DFT results

Within DFT (r2SCAN), Ta4Mo (I4/mmm) is found to have an incompressibility of 215 GPa.
SrRu3Ga2 (P6/mmm) was studied in PET-OMat-S (machine-learned potential), where its incompressibility equals 127 GPa.